[r2SCAN+rVV10] Si0.79N0.16H0.05 glass (ρ = 2.418 g/cm³) (remark: a learned potential made the glass): harmonic cV at 500 K = 0.882 J g⁻¹ K⁻¹, harmonic cV at 600 K = 0.916 J g⁻¹ K⁻¹